With r2SCAN+U, we obtain for Sr2CoHfO6 [P4/mmm] a magnetic moment of 3.0 μB per formula unit.

Calculations on Hf5Al3N [P6_3/mcm] with r2SCAN meta-GGA yield a magnetic moment per formula unit of 0.00 μB.

Calculations on RbIrSn2 [Cmcm] with r2SCAN meta-GGA yield a net moment of 0.00 μB/formula unit.

With r2SCAN meta-GGA, we obtain for Pd2Cu5Be5 [P4/nmm] a net magnetic moment of 0.00 μB per formula unit.